DFT results

[r²SCAN+U] strontium titanium oxide (Sr2Ti2O5) in C2/m, No. 12: magnetic moment per atom = 0.00 μB per atom
[PBEsol] In3Al4As4Bi3 in R3m, No. 160: volume = 28.9 Å3/atom
[r²SCAN+U+rVV10] K2VCl6 in Pnnm: hole effective mass along the c axis = 2.5 m0, hole effective mass along [100] = 4.1 m0, b-axis hole mass mh,b = 5.2 m0
[r2SCAN] intermetallic Zr3Zn2Ga4 in C2/m, No. 12: C11 = 238 GPa, C12 = 75.5 GPa, C13 = 41.9 GPa, C22 = 233 GPa, C23 = 76.9 GPa, C33 = 239 GPa
[r2SCAN] intermetallic DyRhZn in Pnma, No. 62: unscreened intraband plasma energy = 4.01 eV, lowest of the three principal unscreened plasma energies = 3.09 eV, lowest bulk plasmon energy = 13.57 eV, plasmonic quality factor −ε1/ε2 at 633 nm = 0.06, solar absorptivity of the opaque material = 40 %, visible transmittance T_vis at a film thickness of 10 nm = 22 %
[r²SCAN+SOC] SrIn2 in I41/amd: density of states N(E) averaged over approximately EF ± 0.2 eV = 0.540 states/eV per atom
[r²SCAN shifted to the HSE06 gap] Sr2UO5 in P21/c: refractive index n at 7° from [100] (λ = 589 nm) = 1.89, index of refraction along b at a wavelength of 589 nm = 1.98, principal refractive index at 589 nm (axis nearly normal to the ab plane) = 1.99
[PBEsol] Cd2ZnSSe2 in P3m1, No. 156: ΔEf = -0.60 eV/atom
[r²SCAN+rVV10] δ-TaNi3 (010)/CsCl-type VTc (110) junction: W_sep = 5.19 J/m^2, minimum interfacial distance = 2.33 Å, Φ(TaNi3) − Φ(VTc) = -0.10 eV
[r²SCAN+rVV10] gallium bismuth arsenide (Ga4BiAs3) in P-43m, No. 215: solar absorptivity of the opaque material = 61 %, visible transmittance T_vis at a film thickness of 10 nm = 35 %, avg. Im ε_inter for λ from 800 to 2500 nm = 2.5
[r2SCAN] Mg3MnNi2 in Fd-3m: bulk elastic modulus = 76 GPa
[OFR2] AuPbBi in P3m1: volume = 28.1 Å3/atom
[HSE12] intermetallic CoPd4In3 in P2/m, No. 10, -0.8% biaxial strain in the (001) plane: magnetic moment per atom = 0.00 μB per atom
[r2SCAN] LiTlSiF6 in P312, No. 149: effective mass of electrons in the (001) plane = 0.74 m0, effective mass of electrons along the crystallographic c axis = 1.8 m0
[revTPSS] intermetallic VCu3 in P63/mmc, No. 194 (remark: doubtful: it includes the strain energy of another functional's geometry): ΔEf = 0.19 eV/atom
[r²SCAN+rVV10] potassium calcium cerium selenide (K2CaCeSe4) in P2/m, No. 10: average Bader charge of K = 0.80 e, average Bader charge of Ca = 1.50 e, average Bader charge of Ce = 1.87 e, average Bader charge of Se = -1.24 e
[PBEsol] YLuSb in P4/nmm: density of states N(E) averaged over approximately EF ± 0.2 eV = 0.734 states/eV per atom
[r²SCAN with spin–orbit coupling] strontium hafnium oxide (Sr6HfO8) in Fm-3m, No. 225, hole-type charge carriers: 900 K Seebeck coefficient when doped to 1e+18 carriers per cubic centimeter = 888 μV/K, 900 K Seebeck coefficient when doped to 1e+19 carriers per cubic centimeter = 690 μV/K, 900 K Seebeck coefficient when doped to 1e+20 carriers per cubic centimeter = 492 μV/K, 900 K Seebeck coefficient when doped to 1e+21 carriers per cubic centimeter = 294 μV/K
[r2SCAN] strontium silver rhodium oxide (SrAg3Rh4O12) in Im-3, No. 204: Vzz(Ag) = 3.94 ×10²¹ V/m², silver electric field gradient (EFG) asymmetry parameter = 0.52, Vzz(Sr) = 0.00 ×10²¹ V/m², Vzz(Rh) = -2.07 ×10²¹ V/m², rhodium electric field gradient (EFG) asymmetry parameter = 0.00, Vzz(O) = -14.5 ×10²¹ V/m²
[r²SCAN+U] potassium thallium plutonium chloride (KTlPuCl6) in Cc, No. 9: Vzz(K) = 0.72 ×10²¹ V/m², potassium electric field gradient (EFG) asymmetry parameter = 0.72, unsigned quadrupole coupling constant (QCC) of K = 1.06 MHz, maximum potassium nuclear quadrupole resonance (NQR) frequency = 0.572 MHz, Vzz(Tl) = 3.51 ×10²¹ V/m², thallium electric field gradient (EFG) asymmetry parameter = 0.53
[r²SCAN shifted to the HSE06 gap] sodium ruthenium oxide (NaRuO3) in R-3, No. 148: long-wavelength refractive index = 2.51, optical dielectric constant = 6.28, refractive index n (λ = 589 nm) = 2.91, Δn (long-wavelength limit) = 0.523, double refraction for 589 nm light = 0.801, direct-transition absorption onset at α = 1 × 10⁴ cm⁻¹ = 2.35 eV
[r²SCAN+rVV10] C8H14O12Sr2 in P21/c, No. 14: energy above hull (E_hull) = 71 meV atom⁻¹, atomisation energy per atom = 4.86 eV/atom, theoretical density = 2.35 g cm⁻³
[HSE06] wolframite-type ScTaO4 in P2/c, (110) surface, 11.0 Å film: surface formation energy = 1.52 J/m^2
[r2SCAN] intermetallic Zr2Ni3CuAl2 in P3m1, No. 156: bulk elastic modulus = 154 GPa
[r²SCAN+rVV10] TlPb2Cl5 in P21/c: cV(298 K) = 0.244 kJ/(kg K)
[r²SCAN+U] radium neptunium fluoride (RaNp2F11) in Ibam, No. 72: Np–F nearest-neighbor distance = 2.11 Å, Ra–F nearest-neighbor distance = 2.75 Å
[r²SCAN+rVV10] cesium lithium protactinium selenide (Cs2LiPa2Se6) in C2/m, No. 12: theoretical minimum direct band gap = 0.45 eV, theoretical band gap in the presence of spin-orbit coupling = 0.27 eV
[r2SCAN] LiCu7 in Fm-3m: modulus of rigidity = 48 GPa, Young's modulus of elasticity = 130 GPa
[r2SCAN] intermetallic TaV4Mo5 in P4/mmm, No. 123: volume = 14.8 Å3/atom
[r²SCAN+rVV10] calcium hafnium antimonide (CaHfSb2) in R3m, No. 160: DOS(EF) = 0.23 per eV per atom
[r2SCAN] intermetallic ZrCu7Ga5 in Imm2, No. 44: Zr 4d PDOS at EF (states/eV/Zr atom) = 0.89, Cu 3d PDOS at EF (states/eV/Cu atom) = 0.093, Ga 4s PDOS at EF (states/eV/Ga atom) = 0.040, Ga 4p PDOS at EF (states/eV/Ga atom) = 0.25
[r²SCAN+U] SrLa3Mn3CrO12 in R3: per-axis rms displacement of Sr atoms from equilibrium at 298 K = 0.079 Å, per-axis rms displacement of La atoms from equilibrium at 298 K = 0.072 Å, per-axis rms displacement of Mn atoms from equilibrium at 298 K = 0.055 Å, per-axis rms displacement of Cr atoms from equilibrium at 298 K = 0.054 Å, per-axis rms displacement of O atoms from equilibrium at 298 K = 0.090 Å